Simulation summary

Task: estimate the r2SCAN meta-GGA result for Ag3Au3In2 (C2) (biaxial ε_∥ = +3%, (001) plane).
Answer: DOS near E_F (about ±0.4 eV) 0.299 states/eV per atom and average in-plane stress (tensile positive) 2.346 GPa

Q: What does r2SCAN meta-GGA give for Ti2Ge (I4/mcm)?
A: The DOS near E_F (about ±0.4 eV) is 0.571 states/eV per atom.

Q: What does DFT (PBEsol) give for a Ti atom occupying a Mn lattice site (Ti(Mn)) in ZrMnIr (C2/m) (1 out of 12)?
A: The DOS near E_F (about ±0.4 eV) is 0.949 states/eV per atom, the DOS spin polarization near E_F is -2.90 % and the largest local spin magnetic moment μ_spin is 2.190 μB.

Task: estimate the optB88-vdW result for an In atom occupying a Sc lattice site (In(Sc)) (12-fold site) in Sc3AsTe (P21/m) (1 out of 18).
Answer: DOS near E_F (about ±0.4 eV) 0.788 states/eV per atom

Task: estimate the r2SCAN meta-GGA result for Nb4Cr2IrRh (P4/mmm) (1 + 1 superlattice).
Answer: DOS near E_F (about ±0.4 eV) 0.712 states/eV per atom

Q: What does optB88-vdW give for TaMoC2 (P2)?
A: The DOS near E_F (about ±0.4 eV) is 0.596 states/eV per atom.

Q: What does N12 give for GdCuGe (P63/mmc)?
A: The DOS near E_F (about ±0.4 eV) is 2.094 states/eV per atom, the DOS spin polarization near E_F is -83.11 % and the largest local spin magnetic moment μ_spin is 6.694 μB.

Task: estimate the HSE06 hybrid DFT result for CrB-type nickel monoboride.
Answer: DOS near E_F (about ±0.4 eV) 0.192 states/eV per atom